{"formula": "Ni23P6", "sg": "No. 225", "xc": "PBEsol", "net moment [μB/formula unit]": 0.00}
{"formula": "Ti3Co5Al4", "sg": "No. 25", "xc": "LDA", "net magnetic moment per f.u. [μ_B]": 0.39}
{"formula": "Hf3Mn", "sg": "No. 63", "xc": "r2SCAN", "net magnetic moment per f.u. [μ_B]": 0.00}
{"formula": "Cs2Y2PaSe6", "sg": "No. 12", "xc": "r2SCAN+rVV10", "total magnetic moment per formula unit [μB]": 1.00}